Calculated properties

W3TiS2Se6 [Pm] was studied in GFN1-xTB (tight binding), where its unit cell volume (Z = 1) equals 217.8 Å³.
PtPdSe2S2 [P-1] was studied in rev-vdW-DF2, where its volume of the conventional unit cell (Z = 2) equals 253.0 Å³.